BiTa₇O₁₉ in P6̄c2, interstitial Ta (Taᵢ) / DD-RSH-CAM / transition level above valence band (+5/+3): 4.20 eV / transition level below conduction band (+5/+3): 1.04 eV / transition level above valence band (+3/+1): 4.46 eV / transition level below conduction band (+3/+1): 0.78 eV
zincblende GaSb, interstitial Sb (Sbᵢ) / r2SCAN+rVV10 with HSE06 band edges / transition level above valence band (+1/0): 0.14 eV / transition level below conduction band (+1/0): 0.73 eV / transition level above valence band (0/-1): 0.71 eV / transition level below conduction band (0/-1): 0.16 eV
beta-Si3N4 in P63/m, O on N's site next to Si on N's site / HSE06 / transition level above valence band (+2/0): 2.53 eV / transition level below conduction band (+2/0): 3.25 eV / transition level above valence band (0/-1): 3.94 eV / transition level below conduction band (0/-1): 1.83 eV / transition level above valence band (-1/-2): 4.33 eV / transition level below conduction band (-1/-2): 1.44 eV
alpha-quartz SiO2 in P3221, As on Si's site next to As on Si's site / r2SCAN (remark: the host may rearrange around As_Si–As_Si(0)) / transition level above valence band (+2/0): 1.92 eV
brownmillerite Sr₂In₂O₅ in Ima2, F dopant on an O site (F_O), Wyck. 8c, x/a = 0.02, y/b = 0.74, z/c = 0.24 / r2SCAN with HSE06 band edges / transition level above valence band (+1/0): 2.28 eV / transition level below conduction band (+1/0): 0.03 eV
Bi4Ti3O12 in Pc, interstitial Bi / r2SCAN with HSE06 band edges (remark: From another starting structure this defect rearranged the whole cell, so a lower form exists, its energies are upper limits, and its levels may be wrong) / transition level above valence band (+1/-1): 3.31 eV / transition level below conduction band (+1/-1): 0.52 eV
glassy Y₂O₃, Cu interstitial (Cuᵢ), arithmetic mean over sites / HSE06 (remark: this method failed its lab check; a learned potential made the glass) / transition level above valence band (+3/+2): 0.47 eV / transition level below conduction band (+3/+2): 4.69 eV / transition level above valence band (+2/+1): 1.77 eV / transition level below conduction band (+2/+1): 3.39 eV / transition level above valence band (+1/0): 4.33 eV / transition level below conduction band (+1/0): 0.83 eV
CsCdAsSe₃ in P2₁/c, H interstitial (Hᵢ) / HSE06 (remark: further charges may be stable) / transition level above valence band (+1/-1): 1.65 eV / transition level below conduction band (+1/-1): 1.18 eV
half-Heusler YPdBi in F4̄3m, H interstitial (Hᵢ) / DD-RSH-CAM / transition level above valence band (0/-1): 0.00 eV / transition level below conduction band (0/-1): 0.10 eV
Ca5Ge3O11 in P-1, interstitial Ge / HSE06 (remark: further charges may be stable) / transition level above valence band (+4/+2): 1.74 eV / transition level below conduction band (+4/+2): 3.45 eV / transition level above valence band (+2/0): 3.27 eV / transition level below conduction band (+2/0): 1.92 eV
CaAl₄O₇ in C2/c, Al-site vacancy (V_Al), crystallographic site 8f, atomic coordinates (0.12, 0.44, 0.74) / r2SCAN with HSE06 band edges / transition level above valence band (-1/-2): 1.77 eV / transition level below conduction band (-1/-2): 4.05 eV / transition level above valence band (-2/-3): 3.11 eV / transition level below conduction band (-2/-3): 2.71 eV
wurtzite AlN, Ta dopant on an Al site (Ta_Al) / r2SCAN with HSE06 band edges / transition level above valence band (+2/+1): 3.46 eV / transition level below conduction band (+2/+1): 2.14 eV / transition level above valence band (+1/0): 4.14 eV / transition level below conduction band (+1/0): 1.46 eV / transition level above valence band (0/-1): 5.48 eV / transition level below conduction band (0/-1): 0.12 eV
pseudocubic Si₃P₄ in P4̄3m, C dopant on a P site (C_P) / HSE06 / transition level above valence band (0/-1): 0.52 eV / transition level below conduction band (0/-1): 0.49 eV
InGaZnO4 in P2/m, Zn on Ga's site next to a vacancy of Ga, an ordered alloy / r2SCAN (remark: the host may rearrange around Zn_Ga–v_Ga(+2); Zn_Ga–v_Ga(+2) has rearranged away from the named sites; Zn_Ga–v_Ga(+1) can rearrange into a lower defect; the host may rearrange around Zn_Ga–v_Ga(+1)) / transition level above valence band (+2/+1): -0.07 eV
t-LaNbO₄, Nb antisite on the La site (Nb_La) / HSE06 / transition level above valence band (+2/+1): 2.94 eV / transition level below conduction band (+2/+1): 2.83 eV / transition level above valence band (+1/0): 4.12 eV / transition level below conduction band (+1/0): 1.66 eV
glassy TiO₂, Li interstitial (Liᵢ), arithmetic mean over sites / r2SCAN (remark: the same calculation in HSE06 failed its lab check; a learned potential made the glass) / transition level above valence band (+1/0): 2.85 eV
RhGeTe₃ in R3̄, I dopant on a Te site (I_Te) / HSE06 / transition level above valence band (+1/0): 0.58 eV / transition level below conduction band (+1/0): 0.01 eV
Sr₃P₁₄ in P2₁/c, As dopant on a P site (As_P), 4e site (0.43, 0.55, 0.82) / r2SCAN with HSE06 band edges (remark: further charges may be stable) / transition level above valence band (+2/0): 0.21 eV / transition level below conduction band (+2/0): 2.33 eV
brownmillerite Sr₂ScGaO₅, Si dopant on a Ga site (Si_Ga) / HSE06 / transition level above valence band (+1/-1): 3.88 eV / transition level below conduction band (+1/-1): 0.62 eV
Sr₆ZrO₈ in Fm3̄m, O-site vacancy (V_O), 24e site (0.21, 0, 0) / r2SCAN with HSE06 band edges (remark: further charges may be stable) / transition level above valence band (+2/+1): 2.73 eV / transition level below conduction band (+2/+1): 2.57 eV / transition level above valence band (+1/0): 4.18 eV / transition level below conduction band (+1/0): 1.12 eV
MoTeO₆ in R3̄, O-site vacancy (V_O) / HSE06 (remark: further charges may be stable) / transition level above valence band (+2/0): 1.71 eV / transition level below conduction band (+2/0): 1.16 eV
Na3BP2 in P21/c, Gd on Na's site, site 4e at 0.24 0.07 0.98 / r2SCAN with HSE06 band edges (remark: 4f levels left out) / transition level above valence band (+2/+1): 1.21 eV / transition level below conduction band (+2/+1): 1.40 eV / transition level above valence band (+1/0): 1.71 eV / transition level below conduction band (+1/0): 0.90 eV / transition level above valence band (0/-1): 2.28 eV
Sr₄RhTaO₈ in Cmmm, Ta-site vacancy (V_Ta) / r2SCAN with HSE06 band edges (remark: further charges may be stable) / transition level above valence band (-2/-4): 1.62 eV / transition level below conduction band (-2/-4): 1.88 eV
ZnO in F4̄3m, Cl dopant on an O site (Cl_O) / HSE06 (remark: further charges may be stable) / transition level above valence band (+1/0): 2.37 eV / transition level below conduction band (+1/0): 0.03 eV